Computed values

[WC] copper germanide Cu2Ge (#225): volume of the conventional unit cell = 178.3 Å³, number of atoms in the cell = 12
[revTPSS] AlB2-type VB2 (P6/mmm): volume of the conventional unit cell (3 atoms) = 23.07 Å³
[r²SCAN] UCoC (P42/mmc): volume of the unit cell = 91.14 Å³, number of atoms in the cell = 6
[DFT-LDA] sodalite-type Al6Ca4O16W (#217): cell volume V (Z = 2) = 794.9 Å³, volume per atom = 14.72 Å³
[r2SCANh] AsIn4PSb2 (#38): cell volume = 489.7 Å³, number of atoms in the cell = 16
[r2SCAN+rVV10] N2O7Si (#4): conventional cell volume = 243.8 Å³, number of formula units Z = 2
[r²SCAN] nickel zirconium nitride NiZrN2 (#12): unit-cell volume (8 atoms) = 87.92 Å³
[PET-OMAD-S (machine-learned potential)] copper aluminum gallium sulfide Cu3Al2GaS6 (#12): unit cell volume (Z = 2) = 442.7 Å³